## BaIKO6Sr in No. 146
DFT-r2SCAN results
static k value: 8.5

## In2AlN3 in P63mc
DFT-r2SCAN results
static k value: 11.3

## MgCdZn2Se2S2 in Cm
DFT-PBEsol results
static k value: 9.2

## nickel dioxide in No. 186
r2SCAN+U and r2SCAN+U+rVV10 results
static k value: 12.6

## rock-salt CsF in Fm-3m
r2SCAN0 results
static k value: 8.1
measured: static permittivity = 8.08 (NaCl structure, 300 K)

## BiO4Te in No. 9
DFT-r2SCAN results
static k value: 34.3
measured: BiO4Te (phase not stated): static permittivity = 39 (ceramic, microwave frequency, sintered in oxygen)

## Au2P2Se6Tl2 in No. 12
r2SCAN and r2SCAN+rVV10 results
static k value: 17.0

## zirconium germanate in No. 119
DFT-PBEsol results
static k value: 13.4